Calculations on CsRb2Ag3As2 (R-3m) with TASK yield a hole mass (harmonic mean over directions) of 1.054 m_e.

Calculations on rhombohedral Ti2CN (#166) with r2SCAN yield a colour CIELAB (L*) of 61, a colour CIELAB (a*) of 1, a colour CIELAB (b*) of -8 and a colour CIELAB (C*) of 8.

Calculations on Pt substituting for Pd in SrPdZnGe2 (I-4m2) (1 in 5) with r2SCAN+rVV10 yield a substitution energy of -0.14 eV.

With r2SCAN+rVV10, we obtain for a fcc Ag(100)/cubic K2SiF6(111) stack, fit 2 (remark: this method failed a lab check: work of separation) a work of separation of 0.294 J/m².

Calculations on VIrP (Pnma) with r2SCAN yield a distance to the next valence band of its spin of 0.03 eV.

With r2SCAN, we obtain for NiSn2 (Fm-3m) a bulk modulus of 94 GPa.

Calculations on the Vac_N defect in orthorhombic VZn2N3 (#36) (Wyckoff 8b, (x, y, z) = (0.15, 0.18, 0.39)) with HSE06 yield a transition level above valence band (+2/+1) of 0.93 eV, a transition level below conduction band (+2/+1) of 1.41 eV, a transition level above valence band (+1/0) of 1.56 eV and a transition level below conduction band (+1/0) of 0.79 eV.

With r2SCAN+rVV10 with HSE06 band edges, we obtain for the TaN(10-10) (P-62m)/monoclinic ScAl3N4(010) [wurtzite (11-20)] contact (remark: this method failed a lab check: a barrier's change between two metals on one substrate) an electron barrier of 1.80 eV and a hole barrier of 3.24 eV.

With r2SCAN, we obtain for pseudowollastonite (CaSiO3) (C2/c) a strongest infrared line of 1062 cm-1, a strongest infrared line's intensity of 738 km/mol, a total infrared intensity of 3222 km/mol and a highest polar longitudinal frequency of 1171 cm-1.

With r2SCAN, we obtain for cubic Al8YLa7O24 (#221) a calculated band gap of 3.93 eV.

With r2SCAN, we obtain for monoclinic UScK2S4 (#10) a site moments (Sc) of 0.11 μB and a site moments (U) of 2.44 μB.

Calculations on tetragonal Y2SbO5 (#107) with r2SCAN+rVV10 yield a formation energy of -2.83 eV per atom.

Calculations on BaSrBi (F-43m) with r2SCAN+rVV10 yield a states at the Fermi level per eV per atom of its element (Ba 5d) of 0.71, a states at the Fermi level per eV per atom of its element (Sr 4d) of 0.61, a states at the Fermi level per eV per atom of its element (Bi 6s) of 0.034 and a states at the Fermi level per eV per atom of its element (Bi 6p) of 0.075.

With r2SCAN, we obtain for DyPdSn (Pnma) a field gradient Vzz (Pd) of 4.68 ×10²¹ V/m², a field gradient's asymmetry (Pd) of 0.30, a quadrupole coupling size (Pd) of 74.7 MHz, a highest NQR line (Pd) of 22.0 MHz, a field gradient Vzz (Sn) of 11.7 ×10²¹ V/m² and a field gradient's asymmetry (Sn) of 0.00.

With HSE12s, we obtain for orthorhombic CdIr2Nd (#51) a density of states within about 0.2 eV of the Fermi level of 0.541 states/eV per atom.

Calculations on cubic PdTa (#221) with LDA yield a volume of 15.8 Å³ per atom.